At the r²SCAN+U level, MnSrP2O7 (space group P2_1/c, #14) shows a magnetization M of 0.0 μB/atom.

According to r²SCAN+U+rVV10, InMnIBr4 (space group C2/m, #12) has a magnetization M of 0.0 μB/atom.

According to DFT (r2SCAN), Mg2ScLa8 (space group C2/m, #12) has a magnetization M of 0.0 μB/atom.

At the r²SCAN+rVV10 level, BiBa8P4 (space group C2/m, #12) shows a magnetization M of 0.1 μB/atom.

According to DFT (r2SCAN), Fe2Ni3Ir2 (space group C2/m) has a magnetization M of 1.2 μB/atom.

At the r²SCAN+rVV10 level, SbOBF4 (space group P2_1, #4) shows a magnetization M of 0.0 μB/atom.

According to DFT (r2SCAN), Cu6Ca2As5 (space group I4/mmm, #139) has a magnetization M of 0.0 μB/atom.

According to DFT (r2SCAN), RhFeSb6 (space group C2/m, #12) has a magnetization M of 0.0 μB/atom.

At the DFT (r2SCAN) level, TiV4Cr (space group P4/mmm) shows a magnetization M of 0.1 μB/atom.

According to WC, Re2U (space group Fd-3m, #227) has a magnetization M of 0.2 μB/atom.

According to hybrid DFT (HSE06), the (110) surface of Co4Ga3Ge (space group P4/mmm) (4.0 Å film) has a magnetization M of 0.8 μB/atom.

According to vdW-DF-cx, AlYC (space group Cmcm, #63) has a magnetization M of 0.0 μB/atom.

According to r²SCANh, Bi2MoO6 (space group Pca21) has a magnetization M of 0.0 μB/atom.

According to DFT-PBEsol, SrPt2Al (space group R-3m) has a magnetization M of 0.0 μB/atom.

According to DFT (r2SCAN), In2CdGeN4 (space group I-42m, #121) has a magnetization M of 0.0 μB/atom.

According to DFT (r2SCAN), Zn5Fe7Ti6 (space group P-3m1, #164) has a magnetization M of 0.5 μB/atom.